Simulation summary

According to r2SCAN+U+rVV10, iron(III) oxide bromide in Pmmn has a layer thickness between outermost atomic planes of 5.51 angstrom, a lattice strain on going from bulk to free-standing monolayer of 0.0 %, a repeat distance per layer in the bulk of 8.40 angstrom and a shortest distance between atoms in adjacent layers of 3.83 angstrom.